r2SCAN+U run on orthorhombic NiO3Te [Pnma], temperature: 600 (remark: without scattering by spins) finished: lattice thermal conductivity along the most conductive direction at 600 K (BTE, r2SCAN+U) = 2.70 W/m·K, average lattice thermal conductivity of the isotopically pure crystal at 600 K (BTE, r2SCAN+U) = 2.45 W/m·K, κph,a (600 K, r2SCAN+U BTE) = 2.30 W/m·K, r2SCAN+U phonon thermal conductivity in the b direction at 600 K from the Boltzmann transport equation = 2.70 W/m·K, c-axis lattice thermal conductivity at 600 K from the Boltzmann transport equation with r2SCAN+U = 2.31 W/m·K